When Ni2InSnO6 (R3) is calculated with r2SCAN+U, the occupation n_5s per Sn atom is 0.7, the occupied Sn 5s band center relative to the Fermi level is -6.93 eV, the occupation n_5p per Sn atom is 0.9, the occupied Sn 5p band center relative to the Fermi level is -4.59 eV, the occupation n_2p per O atom is 5.0 and the occupied O 2p band center relative to the Fermi level is -3.26 eV.
We ran PBEsol on In substituting for Ga in GaAl5 (P-3m1) (1 in 4) and found that its electronic DOS in a window of about ±0.4 eV centered on the Fermi energy is 0.418 states/eV per atom.
We ran HSE06 on O vacancy in Ba4Nb2O9 (P63/m) (site 12i at 0.11 0.36 0.61) and found that its (+2/+1) defect level above the top of the valence band is 3.59 eV, its (+2/+1) defect level below the bottom of the conduction band is 1.57 eV, its (+1/0) defect level above the top of the valence band is 3.62 eV, its (+1/0) defect level below the bottom of the conduction band is 1.54 eV, its (0/−1) defect level above the top of the valence band is 4.52 eV and its (0/−1) defect level below the bottom of the conduction band is 0.63 eV.
When KAg5F8 (P1) is calculated with r2SCAN, the calculated bandgap is 0.24 eV.
We ran r2SCAN+U shifted to the HSE06 gap on Ni3OF5 (P21) and found that its refractive index for 589 nm light polarised parallel to the b-axis is 1.71, its refractive index for 589 nm light polarised at an angle of 28° to the a-axis is 1.71 and its 589 nm refractive index for polarization 32° off the c-axis is 1.77.
When LiBiSe2 (Fd-3m) is calculated with G0W0 with spin-orbit coupling, the calculated bandgap is 1.54 eV.
When CaSb2O6(11-20) [P-31m]/CaSnF6(01-12) [R-3] is calculated with r2SCAN+rVV10, the work of separation per unit area is 0.94 J/m², the d_min (film–substrate) is 2.06 angstrom and the interface dipole Δ is 0.20 eV.
When Mg2TiO4 (C2/m) (on the lattice of Mg2HfO4) is calculated with PBEsol, the softest optical mode frequency at q = 0 (negative if unstable) is -288.6 cm⁻¹, the average electronic part of the relative permittivity is 4.318 and the mean long-wavelength refractive index is 2.078. Experimentally, unstrained Mg2TiO4 (cubic, Fd-3m) has a refractive index of 1.959 (at 589 nm).
When TlNbSe2 (P-6m2) (double counting: fixed, bands: r2scan, kelvin: 600) is calculated with r2SCAN+DMFT at 600 K with a fixed double counting, the DMFT magnetic-ion character of the band-edge states (lesser of the two edge values, 0 if there is no gap or a broad band defines it) is 0.00 %.
When Sr2Mg2Cu (C2/c) is calculated with r2SCAN, the Sr-4d N(E_F) per eV per Sr atom is 0.96 and the Cu-3d N(E_F) per eV per Cu atom is 0.062.
When MnCoGa (I4mm) is calculated with PET-OMat-S (machine-learned potential), the Voigt–Reuss–Hill shear modulus is 52.04 GPa, the VRH Young's modulus is 138.0 GPa, the elastic constant C11 is 156.7 GPa, the elastic constant C12 is 123.1 GPa, the elastic constant C13 is 111.1 GPa and the elastic constant C33 is 187.5 GPa.
When ThZr2F12 (C2/m) is calculated with r2SCAN, the density of states effective mass for electrons is 3.2 m₀, the conduction band effective density of states N_c at 300 K is 1.4e+20 cm⁻³, the energy separation between the two lowest conduction bands is 0.18 eV, the hole effective mass m_p* is 18 m₀, the valence-band density-of-states effective mass is 21 m₀ and the effective density of states in the valence band at 300 K is 2.5e+21 cm⁻³.
When Sr2Au6ZnGe (C2/m) is calculated with r2SCAN, the ε_2^inter(0.5 eV) is 77, the ε_2^inter(0.75 eV) is 52, the ε_2^inter(1 eV) is 41, the ε_2^inter(1.25 eV) is 33, the ε_2^inter(1.5 eV) is 24 and the ε_2^inter(2 eV) is 13.
When CsGd2CuS4 (Cmcm) is calculated with r2SCAN+rVV10 shifted to the HSE06 gap, the calculated blueshift of the absorption onset from the bandgap is 0.87 eV, the absorption threshold for vertical transitions at α = 10 μm⁻¹ is 3.30 eV, the direct optical absorption coefficient α at λ = 589 nm is 0.56 per μm and the limiting efficiency of a 0.5-micrometre-thick solar cell based on the direct absorption spectrum is 12.2 %.
When YGa2Bi (P4/mmm) is calculated with r2SCAN, the V/N is 23.1 Å^3/atom.
We ran GFN1-xTB (tight binding) on SnSi5C4Ge2 (P3m1) and found that its softest optical mode frequency at q = 0 (negative if unstable) is 38.74 cm⁻¹.